At the HSE06 with spin–orbit coupling level, electrons in Sr3Nb2O8 [R-3m] shows a Seebeck coefficient α for a doping density of 1e+18/cm³ at 600 K of -479 uV/K, a Seebeck coefficient α for a doping density of 1e+19/cm³ at 600 K of -284 uV/K and a Seebeck coefficient α for a doping density of 1e+20/cm³ at 600 K of -117 uV/K.

According to r²SCAN with spin–orbit coupling, conduction-band electrons in tetragonal palladium sulfide (remark: The undoped crystal's own electrons and holes change the coefficient by 10 μV/K or more up to 10¹⁸ per cm³ at 300 K, up to 10¹⁹ at 600 K and up to 10²⁰ at 900 K, and the second set's often at heavier doping and lower temperature too. Those values hang on the gap, and on giving electrons and holes the same relaxation time. r2SCAN usually makes a gap too narrow. HSE06 gives these bands a gap of 0.87 eV) has a Seebeck coefficient α for a doping density of 1e+18/cm³ at 600 K of -107 uV/K, a Seebeck coefficient α for a doping density of 1e+19/cm³ at 600 K of -125 uV/K and a Seebeck coefficient α for a doping density of 1e+20/cm³ at 600 K of -112 uV/K.

At the r²SCAN with spin–orbit coupling level, conduction-band electrons in rhombohedral F₁₅LaZr₃ [R3m, #160] (remark: The electrons are so heavy that they may hop rather than move in bands, which the calculation assumes) shows a Seebeck coefficient α for a doping density of 1e+18/cm³ at 600 K of -833 uV/K, a Seebeck coefficient α for a doping density of 1e+19/cm³ at 600 K of -635 uV/K, a Seebeck coefficient α for a doping density of 1e+20/cm³ at 600 K of -436 uV/K and a Seebeck coefficient α for a doping density of 1e+21/cm³ at 600 K of -236 uV/K.

According to HSE06 with spin–orbit coupling, p-type carriers in orthorhombic Cu₂Se₃Si [Cmc2₁, #36] has a Seebeck coefficient α for a doping density of 1e+18/cm³ at 600 K of 663 uV/K, a Seebeck coefficient α for a doping density of 1e+19/cm³ at 600 K of 466 uV/K, a Seebeck coefficient α for a doping density of 1e+20/cm³ at 600 K of 274 uV/K and a Seebeck coefficient α for a doping density of 1e+21/cm³ at 600 K of 112 uV/K.